Computed values

- interface between crystalline Mo₃YN₄ and a-ZrO₂, with 4.5 O/nm² at the interface: r²SCAN (remark: a learned potential made the glass; this method failed its lab check) metal gate effective work function 4.458 eV